r2SCAN+U and HSE06 gives NiAs2O6 (space group P-31m) a static dielectric constant of 10.
r2SCAN+rVV10 gives the (-111) surface of Cs4Te2Se3S (space group P1) a surface energy of 0.3 J m⁻².